| Compound | Space group | Case | Method | Remark | Result |
|---|---|---|---|---|---|
| Sr4Pd3P | Pmm2 | - | r2SCAN | - | P-site V$_{zz}$ -4.58 ×10²¹ V/m²; η of the EFG at P 0.18 |
| Sc6SnGeS4 | C2/m | - | HSE12s | - | theoretical electronic band gap 0.00 eV |
| Mn2Pd9In | P4/mmm | - | r2SCAN with spin–orbit coupling | - | magnetic polarization J (spin only) 0.63 T |
| rhombohedral YMg$_2$Ag$_2$Sn$_2$ | R$\bar{3}$m, #166 | - | r2SCAN | - | ΔH$_f$ -0.36 eV atom⁻¹ |
| orthorhombic CaAl$_4$Te$_7$ | Pmn2$_1$, #31 | - | r2SCAN+rVV10 | - | volume 34.4 Å^3/atom |
| monoclinic Pd$_2$Pt$_2$CoNi | P2$_1$/m, #11 | 2/2 superlattice | PBEsol | - | theoretical electronic band gap 0.00 eV |
| monoclinic SrCa$_2$ZnF$_8$ | P2/m, #10 | - | r2SCAN | elastically unstable | mass density 3.98 g cm⁻³ |
| tetragonal ZrTi$_2$Ag | P4/mmm, #123 | - | r2SCAN | - | d ln μ/d ln V of the magnetic moment μ 11.3; bulk modulus −V(∂P/∂V) 88.8 GPa |